DFT results

- CsNiO2 (Cmce): r2SCAN+U magnetic moment 0.00 μB per formula unit
- Ba<sub>3</sub>V<sub>4</sub>Ag<sub>3</sub> (C2/m, monoclinic): r²SCAN net magnetic moment 0.59 μB/formula unit
- PbGa<sub>2</sub>I<sub>6</sub> (R3, rhombohedral): HSE magnetic moment per formula unit 0.00 μB
- Cu<sub>2</sub>VO<sub>5</sub> (Pnnm, orthorhombic): r²SCAN magnetic moment per formula unit 0.00 μB
- Sc<sub>2</sub>TiN<sub>3</sub> (Immm, orthorhombic): GGA-PBEsol net moment per formula unit 0.00 μB
- Cu<sub>2</sub>NiTeO<sub>6</sub> (Ibca, orthorhombic): r2SCAN+U magnetic moment 0.00 μB per formula unit
- MnPd<sub>5</sub>Au<sub>2</sub> (P4/mmm, tetragonal): r²SCAN total magnetization 0.00 μB per formula unit
- KFe<sub>2</sub>As<sub>2</sub> (I4/mmm, tetragonal): r²SCAN (remark: other calculations of this phase find no net moment) net magnetic moment 2.41 μB per formula unit
- CsIrH3 (P63/mmc): r²SCAN total spin moment 0.00 μB per formula unit
- ZrSb (P63/mmc): GGA-PBE total spin moment per formula unit 0.00 μB
- ScAlSiO<sub>5</sub> (Pbca, orthorhombic): r²SCAN total spin moment 0.00 μB/formula unit
- Sr<sub>2</sub>FeNbO<sub>6</sub> (C2/m, monoclinic): AM05+U+SOC (remark: not the ground state) magnetic moment 5.00 μB per formula unit
- GdCd<sub>4</sub>In (F-43m, cubic): r²SCAN net moment 0.00 μB/formula unit
- BeThO3 (Pm-3m): r²SCAN net magnetic moment per f.u. 0.00 μ_B
- BaSiSb<sub>2</sub> (I-42d, tetragonal): HSE06+D3 net moment 0.00 μB/formula unit
- HfSiS<sub>4</sub> (C2/m, monoclinic): r2SCAN+rVV10 total spin moment 0.00 μB/formula unit